First-principles data

Within HSE06, SnMo2CGe2 [I-4m2] is found to have a density of states within about 0.2 eV of the Fermi level of 0.410 states/eV per atom.

YB2C2 [No. 127] was studied in r2SCAN, where its permittivity at 633 nm (ε1) equals -0.18 and its permittivity at 633 nm (ε2) equals 5.9.